{"compound": "Sc5BN6", "space_group": "P2/m, #10", "method": "DFT (PBEsol)", "volume of the unit cell (12 atoms) [Å³]": 125.2}
{"compound": "Sc2SnS4", "space_group": "Pnma, #62", "method": "r2SCAN meta-GGA", "unit cell volume (28 atoms) [Å³]": 604.0, "volume per atom [Å³]": 21.57}
{"compound": "ZnGeSiO5", "space_group": "Pcca, #54", "method": "r2SCAN meta-GGA", "unit-cell volume [Å³]": 362.6, "number of formula units Z": 4}
{"compound": "Tc2FeSi", "space_group": "Pmn21, #31", "method": "r2SCAN meta-GGA", "unit cell volume (Z = 2) [Å³]": 104.3}